Crystal, Space group, System, Functional, Remark, Result
Pd3Ru2Sb5, I4/mmm, -, r2SCAN+rVV10, -, density ρ 9.73 g/cm³; formation energy with respect to competing phases 227 meV atom⁻¹; cohesive energy 4.21 eV/atom; DOS at E_F 0.55 per eV per atom
Ag2BiCaSb, P4/nmm, -, r2SCAN+rVV10, -, n(Ag 4d) per atom summed over filled states 9.8; band center ε_4d − E_F of occupied Ag states -5.25 eV; n(Bi 6s) per atom summed over filled states 1.9; band center ε_6s − E_F of occupied Bi states -11.07 eV; n(Bi 6p) per atom summed over filled states 3.6; band center ε_6p − E_F of occupied Bi states -3.15 eV
BaHMgP, P6_3mc, "(0001) biaxial strain, ε = -3%", DFT (PBEsol), -, wavenumber of the lowest-lying optical phonon at the Brillouin zone centre (negative if imaginary) 67.68 cm⁻¹; mean electronic dielectric constant ε_∞ 7.254; orientationally averaged refractive index in the long-wavelength limit 2.693
O3Sr2Zn, Immm, -, DFT (PBEsol), -, wavenumber of the lowest-lying optical phonon at the Brillouin zone centre (negative if imaginary) -197.0 cm⁻¹; mean electronic dielectric constant ε_∞ 4.530; orientationally averaged refractive index in the long-wavelength limit 2.128
BaCuF4, Cmc21, "(010) surface, ending in F over F and Ba", r2SCAN meta-GGA, -, mean of the two principal surface stresses (tension positive) 0.6 N/m
ordered ZrAs0.5P0.5, R3m, -, r2SCAN meta-GGA, -, ε_2 at 0.5 eV excluding the intraband (Drude) term 26; ε_2 at 0.75 eV excluding the intraband (Drude) term 53; ε_2 at 1 eV excluding the intraband (Drude) term 39; ε_2 at 1.25 eV excluding the intraband (Drude) term 29; ε_2 at 1.5 eV excluding the intraband (Drude) term 22; ε_2 at 2 eV excluding the intraband (Drude) term 22
Na3RhH6, Pnma, -, r2SCAN meta-GGA, -, Froehlich coupling parameter of the electron polaron 2.92; electron polaron binding energy 135 meV; polaronic electron mass 1.2 m0; averaged LO-phonon energy E_LO 44 meV
MoO6TiV2, R3, -, r2SCAN+U, -, n(Ti 3d) per atom summed over filled states 1.9; occupied Ti 3d band centre relative to the VBM -5.33 eV; n(V 3d) per atom summed over filled states 3.3; occupied V 3d band centre relative to the VBM -1.95 eV; n(Mo 4d) per atom summed over filled states 4.1; occupied Mo 4d band centre relative to the VBM -3.65 eV
AsCa3N, Pnma, -, r2SCAN meta-GGA, -, vibrational Helmholtz energy A_vib at 50 K 39 meV atom⁻¹; vibrational Helmholtz energy A_vib at 100 K 36 meV atom⁻¹; vibrational Helmholtz energy A_vib at 200 K 20 meV atom⁻¹; vibrational Helmholtz energy A_vib at 298 K -6 meV atom⁻¹; vibrational Helmholtz energy A_vib at 600 K -128 meV atom⁻¹; vibrational Helmholtz energy A_vib at 1000 K -348 meV atom⁻¹
Se5Te, C2, Te vacancy, r2SCAN+rVV10 with HSE06 band edges, "further charges may be stable; From another starting structure this defect rearranged the whole cell, so a lower form exists, its energies are upper limits, and its levels may be wrong", emission FWHM at 300 K for electron capture in charge state -1 0.24 eV
Cu2FeSe4Si, I-42m, -, r2SCAN meta-GGA, -, rms vibrational amplitude of copper along a single axis at T = 298 K 0.127 Å; rms vibrational amplitude of iron along a single axis at T = 298 K 0.110 Å; rms vibrational amplitude of silicon along a single axis at T = 298 K 0.092 Å; rms vibrational amplitude of selenium along a single axis at T = 298 K 0.098 Å
AsBrCl2, P1, -, PET-OMat-S+D3(BJ) (machine-learned potential), -, Hill shear modulus 3.44 GPa; Young's modulus (Voigt–Reuss–Hill average) 8.76 GPa; Poisson's ratio (Hill) 0.273
Ge4Ni2Sr3, C2/m, -, r2SCAN meta-GGA, -, second-order elastic constant C11 97.5 GPa; second-order elastic constant C12 38.9 GPa; second-order elastic constant C13 41.8 GPa; second-order elastic constant C22 125 GPa; second-order elastic constant C23 45.0 GPa; second-order elastic constant C33 108 GPa
CoPtZnZr, F-43m, -, r2SCAN meta-GGA, -, ε_2 at 3 eV excluding the intraband (Drude) term 16; ε_2 at 5 eV excluding the intraband (Drude) term 10
KSe2Tl, I4/mcm, -, PET-OMAD-S (machine-learned potential), -, cell volume per atom 28.3 Å3/atom
InAlN2, Pmc21, -, r2SCAN meta-GGA, -, powder SHG coefficient 3.17 pm/V; maximum second-order NLO coefficient d for co-polarized fundamental and SH waves 5.33 pm/V; Miller δ 0.035 pm/V